First-principles data

F-43m TiPtSn(100) on I-4 Cu2ZnGeTe4(100), fit 2 by r²SCAN+rVV10 => work of separation 1.43 J/m2, minimum distance across the interface d_min 2.54 Å, interfacial dipole energy -0.238 eV